Simulation summary

- orthorhombic Hf3SiO (#63): HSE06 unit cell volume 317.6 Å³, number of atoms in the cell 20, volume per atom 15.88 Å³
- monoclinic Cd2Zn2Se3Te (#5): LDA unit cell volume 413.5 Å³, number of atoms in the cell 16
- cubic CaTiO3 (Pm-3m): PBE unit cell volume (5 atoms) 58.67 Å³
- Ca2Ni9Al8 (R-3m): r2SCAN unit cell volume (hexagonal axes) 781.5 Å³, number of formula units Z 3